Computed values

At the PBEsol level, Fe<sub>4</sub>CoNi<sub>3</sub> (I4/mmm, tetragonal) (remark: another spin order may be lower) shows a magnetic moment of 13.17 μB per formula unit.